Calculated properties

Sr4Ir2Pt2C3N (Fmmm); MACE-MPA-0 (machine-learned potential); volume of the unit cell 970.7 Å³; number of formula units Z 4
Ba2SrP2O8 (R-3m); DFT-r2SCAN; conventional cell volume (hexagonal axes) 552.2 Å³; number of atoms in the cell 39
ZrNbSi2Bi2 (P4mm); DFT-PBEsol; volume of the unit cell (Z = 1) 119.9 Å³; volume per atom 19.98 Å³
MnTiNbAu (Cmm2); DFT-PBEsol; unit cell volume 124.9 Å³; number of formula units Z 2
Lu2NiSi3 (Pnnm); DFT-PBE; unit-cell volume 415.7 Å³; number of atoms in the cell 24
TlCuSe2 (I-42d); DFT-r2SCAN; cell volume 411.0 Å³; number of formula units Z 4
AlB3N4 (Cm); PBE+D3(BJ); volume of the conventional unit cell 112.0 Å³; number of formula units Z 2; volume per atom 7.001 Å³
TaNbCN (Imm2); DFT (LDA); volume of the conventional unit cell (16 atoms) 172.5 Å³; volume per atom 10.78 Å³
Au3AgPb4 (R3m); DFT (LDA); volume of the unit cell (hexagonal axes, Z = 3) 547.3 Å³
In2Se3 (Cmc2_1); r2SCAN+rVV10; volume of the conventional unit cell (Z = 4) 522.0 Å³
Y3Ni4Ga4 (I-43m); DFT-r2SCAN; cell volume V 384.1 Å³; number of formula units Z 2
Ba3Ag8 (P-6m2); DFT-r2SCAN; cell volume V (11 atoms) 307.7 Å³
CdMnIn4O8 (F-43m); r2SCAN+U; unit cell volume 760.5 Å³; number of formula units Z 4; volume per atom 13.58 Å³
V4MoIr5 (P4/mmm); DFT-PBEsol; unit cell volume 136.9 Å³; number of formula units Z 1
Hf2SnS3Te3 (P3m1); rVV10; unit cell volume (Z = 1) 246.0 Å³
Cd2SSe (P3m1); DFT-PBEsol; unit cell volume (4 atoms) 105.9 Å³
Hf7AsO16 (P1); DFT-r2SCAN; conventional cell volume 554.4 Å³; number of atoms in the cell 48
CS2 (P4_2/mnm); rev-vdW-DF2; unit cell volume (6 atoms) 157.3 Å³; volume per atom 26.22 Å³
V2SiGe (Pmmm); PW91; volume of the unit cell 55.64 Å³; number of formula units Z 1
CuIn3As2Se2 (P-4m2); DFT-r2SCAN; conventional cell volume (8 atoms) 212.2 Å³
AgSi (P21/m); r2SCAN+D3(BJ); cell volume 68.53 Å³; number of atoms in the cell 4
CoPtZnGa (F-43m); DFT-r2SCAN; unit-cell volume (16 atoms) 213.4 Å³
SrAg4Zn (P-6m2); DFT-PBEsol; conventional cell volume 122.4 Å³; number of formula units Z 1
BaRhIn2 (Cmcm); r2SCAN+rVV10; cell volume 408.5 Å³; number of formula units Z 4; volume per atom 25.53 Å³
Zr2Co2Ni (Immm); DFT-r2SCAN; unit-cell volume (10 atoms) 149.1 Å³; volume per atom 14.91 Å³
CaAlSiN3 (P2_1); DFT-r2SCAN; unit cell volume 140.2 Å³; number of formula units Z 2
CuPS3 (P4_2/mnm); r2SCAN+D4; unit-cell volume 408.3 Å³; number of atoms in the cell 20
ScFeGe3 (Pbcm); DFT-r2SCAN; unit cell volume 335.6 Å³; number of formula units Z 4
La8V7WO32 (P1); DFT-HSE06; unit-cell volume 673.4 Å³; number of atoms in the cell 48
Lu2O3 (R-3c); DFT-PBEsol; volume of the conventional unit cell (hexagonal axes) 405.1 Å³; number of formula units Z 6
Sr4NiRuO8 (Cmmm); DFT-r2SCAN; unit cell volume (Z = 2) 374.1 Å³
Hg2SSe (R-3m); DFT-PBEsol; unit cell volume (hexagonal axes) 260.3 Å³; number of formula units Z 3